Simulation summary

Crystal & Symmetry & System & Functional & Maximum first-shell bond length around germanium [Å] & Strain perpendicular to the (001) plane [%] \\
\hline
Sn2GePb5 & Cmm2 & +2% (001) biaxial strain & r2SCAN meta-GGA & 2.806 & -2.461 \\